Calculated properties

Crystal & Symmetry & Method & Unit cell volume [Å³] & Number of atoms in the cell \\
\hline
Au1 Sb1 Sn2 & P-3m1, #164 & vdW-DF-cx & 107.2 & 4 \\